Computed values

When MgCs2H4 (Pnma) is calculated with r2SCAN shifted to the HSE06 gap, the direct optical absorption onset E_onset at 1 μm⁻¹ is 4.91 eV, the calculated absorption onset relative to the band gap is 0.05 eV, the direct optical absorption onset E_onset at 10 μm⁻¹ is 5.11 eV, the α_direct at λ = 589 nm is 0.00 per μm and the photovoltaic efficiency limit of a 0.5 μm film from direct optical transitions is 0.0 %.
When InCd2LiTe2Se2 (Fmm2) is calculated with LAK (remark: doubtful: it includes the strain energy of another functional's geometry), the formation energy per atom is -0.8 eV atom⁻¹.
We ran r2SCAN+rVV10 on a (10-1)-oriented surface of Y2CaSe2S2 (P2/m) (a half-occupied layer of YS2 termination above Se) and found that its energy of filled surface states above the top of the valence band is 0.68 eV and its isotropic part of the surface stress tensor (positive for tension) is 0.8 N/m.
We ran r2SCAN+rVV10 on C26H36Cd2N2S6 (P-1) and found that its elastic stiffness constant C45 is 2.8 GPa, its elastic stiffness constant C46 is 0.5 GPa and its elastic stiffness constant C56 is -0.8 GPa.
When Zr5CAs3 (P63/mcm) is calculated with r²SCAN, the ⟨q_Bader⟩(Zr) is 1.41 e, the ⟨q_Bader⟩(C) is -1.96 e and the ⟨q_Bader⟩(As) is -1.70 e.
When CuZr2P (P21/m) is calculated with r²SCAN, the formation energy per atom is -0.9 eV atom⁻¹.
When Ti2O(AsO4)2·H2O (C2) is calculated with r2SCAN shifted to the HSE06 gap, the direct optical absorption onset E_onset at 1 μm⁻¹ is 5.05 eV, the calculated absorption onset relative to the band gap is 0.10 eV, the direct optical absorption onset E_onset at 10 μm⁻¹ is 5.14 eV, the α_direct at λ = 589 nm is 0.00 per μm and the photovoltaic efficiency limit of a 0.5 μm film from direct optical transitions is 0.0 %.
We ran r²SCAN on La3Cu2Zn2P4 (P-3m1) and found that its average volume per atom is 20 Å³ per atom.
We ran r²SCAN on TmAg2In (Fm-3m) and found that its ε2 at 0.5 eV excluding the intraband (Drude) term is 18, its ε2 at 0.75 eV excluding the intraband (Drude) term is 11, its ε2 at 1 eV excluding the intraband (Drude) term is 18, its ε2 at 1.25 eV excluding the intraband (Drude) term is 25, its ε2 at 1.5 eV excluding the intraband (Drude) term is 22 and its ε2 at 2 eV excluding the intraband (Drude) term is 24.
When stannite SnHgCu2S4 is calculated with r2SCAN+rVV10, the net magnetic moment μ is 0.0 μB/atom.
We ran r²SCAN on MnLi2N2 (P-3m1) and found that its principal component of the electric field gradient at the lithium site is 0.139 ×10²¹ V/m², its ηQ(Li) is 0.03, its magnitude of e²qQ/h at the Li site is 0.135 MHz, its max. NQR freq. (Li) is 0.067 MHz, its principal component of the electric field gradient at the manganese site is -0.22 ×10²¹ V/m² and its ηQ(Mn) is 0.01.
When N on O's site in Ba2OTe (P4/nmm) is calculated with r2SCAN+rVV10 with HSE06 band edges, the ZPL energy for hole capture by the -1 charge state is 1.83 eV, the relaxation energy E_rel (hole capture, initial charge -1) is 0.52 eV, the average phonon energy for hole capture in charge state -1 is 27 meV, the HR factor S, lower limit (h⁺ capture, charge state -1) is 19.1, the classical nonradiative hole-trapping barrier (defect charge -1 before capture) is 0.82 eV and the luminescence band maximum for radiative capture of a hole by the defect with charge -1 is 1.31 eV.